When Pb2BiSbO6 (space group R3) is calculated with r²SCAN+rVV10, the unit cell volume (hexagonal axes, Z = 3) is 453.3 Å³.
When SnSi4C5 (space group R3m) is calculated with PET-OMat-S (machine-learned potential), the unit cell volume (hexagonal axes) is 348.2 Å³, the number of formula units Z is 3 and the volume per atom is 11.61 Å³.
When ordered Sn0.25Si0.75 (space group P-4m2) is calculated with MS2, the unit cell volume is 93.25 Å³ and the number of atoms in the cell is 4.
When PtO2 (space group C2/m) is calculated with r2SCAN meta-GGA, the unit cell volume is 313.0 Å³ and the number of atoms in the cell is 24.
When MoReN (space group P-6m2) is calculated with r2SCAN meta-GGA, the unit cell volume (6 atoms) is 69.90 Å³.
When SrTiO3 (space group R-3c) is calculated with MACE-MPA-0 (machine-learned potential), the unit cell volume (hexagonal axes, 30 atoms) is 367.4 Å³.
We ran DFT (PBEsol) on WNi2 (space group C2/m) and found that its unit cell volume is 144.8 Å³ and its number of formula units Z is 4.
When H12CrN4Cl2I (space group C2/m) is calculated with DFT (PBEsol), the unit cell volume (Z = 2) is 515.9 Å³.
We ran r2SCAN meta-GGA on Eu3TaO6 (space group R-3) and found that its unit cell volume (hexagonal axes, 60 atoms) is 930.6 Å³.
We ran PBEsol+D3 on BiSb6As (space group R3m) and found that its unit cell volume (hexagonal axes) is 694.5 Å³ and its number of formula units Z is 3.
We ran DFT-LDA on ordered Sn2.5Si1.5C (space group R3m) and found that its unit cell volume (hexagonal axes) is 582.0 Å³ and its number of atoms in the cell is 30.
When SrMgZnN2 (space group P3m1) is calculated with r2SCAN meta-GGA, the unit cell volume (Z = 1) is 69.10 Å³ and the volume per atom is 13.82 Å³.